Computed values

Q: What does isotropic Eliashberg theory in r2SCAN give for Zr6C2N [No. 136]?
A: The isotropic Migdal–Eliashberg critical temperature is 0.9 K.